Computed values

formula  space group  system  method  electron work function [eV]
Zr₃Ti₂Zn  P4/mmm  (110) surface plane, 4.3 Å film  HSE06 hybrid DFT  3.84
W₂IrRh  I4/mmm  (100) surface plane, 9.7 Å film  BLYP  3.94
CaAuSb  P6₃mc  (0001) surface plane, terminated by Au over Sb  r2SCAN meta-GGA  5.09
Zr₆GeBi₂  P6̄2m  (101̄0) surface plane, 13.2 Å film  HISS  3.77
CaCoNi₂Ga₄  R3̄m  (112̄0) surface plane, 10.0 Å film  r2SCAN meta-GGA  4.26
Zn3Al  P4/mmm  (110) surface, 11.8 Å film  r2SCAN+D3(BJ)  4.53
ThCr2Si2-type LaCo₂P₂  I4/mmm  (102) surface plane  r2SCAN meta-GGA  3.95
La₃C₃Cl₂  P2₁/c  (102) surface plane, terminated by La over LaC₂Cl  r2SCAN meta-GGA  2.10
YNiSn  P6̄2m  (0001) surface plane, terminated by Y₃Ni over Ni₂Sn₃  r2SCAN meta-GGA  3.04
Ca₂AgSi₃  Fmmm  (001) surface plane, terminated by AgSi over 2 Si  r2SCAN meta-GGA  4.90
Sc₃CuO  P4/mbm  (101) surface plane, terminated by Sc over ScCuO  r2SCAN meta-GGA  3.26
BaZn₅  Cmcm  (110) surface plane, terminated by Ba over 2 Zn  r2SCAN meta-GGA  2.19
AgCu₂O₄  P2₁  (101) surface plane  r2SCAN meta-GGA  6.09
TaNb₂C₃  C2/m  (001) surface plane, terminated by a half-occupied layer of Nb over 3 C  r2SCAN meta-GGA  3.31
Y₅Mg₄Al  P4/mmm  (001) surface plane, terminated by Y over Mg, Y and Al  r2SCAN meta-GGA  2.99
Mg₂NiCu₃  R3̄m  (101̄1) surface plane, terminated by Mg over Cu  r2SCAN meta-GGA  3.95
RhAl₂  P6̄2m  (101̄0) surface plane, 18.4 Å film  optB88-vdW  4.80
Mn₃Co₄Al  I4/mmm  (112) surface plane  r2SCAN meta-GGA  4.12
LuAg₄  I4/m  (110) surface plane, 9.4 Å film  HSE06 hybrid DFT  4.11
hexagonal Laves phase HfFe₂  -  (101̄2) surface plane  r2SCAN meta-GGA  3.63
PuPt₂In₇  I4/mmm  (001) surface plane, terminated by PuIn over 2 In  r2SCAN meta-GGA  2.82
Eu₃NbO₆  P2₁/c  (010) surface plane, terminated by O over O and EuO  r2SCAN meta-GGA  3.12
CaZn2GaAl  Imm2  (100) surface, 12.2 Å film  r2SCAN+rVV10  4.07
WMo3  R-3m  (11-20) surface, ending in WMo over 2 Mo  r2SCAN meta-GGA  4.73
L12 Fe₃Ni  -  (221) surface plane  r2SCAN meta-GGA  4.40
AgIn  P6/mmm  (101̄0) surface plane, 13.1 Å film  GGA-PBEsol  4.16
YCoNi  Imma  (121) surface plane  r2SCAN meta-GGA  3.38
V₃Fe  Pm3̄n  (111) surface plane, terminated by Fe over 3 V  r2SCAN meta-GGA  4.02
La₂RuPd  Fm3̄m  (110) surface plane, 10.1 Å film  HSE06 hybrid DFT  2.84
B2 RuAl  Pm-3m  (110) surface  r2SCAN meta-GGA  4.77
LaPd6Cu6  Immm  (013) surface  r2SCAN meta-GGA  4.32
TiVP  Pnma  (210) surface plane, terminated by P over Ti  r2SCAN meta-GGA  4.20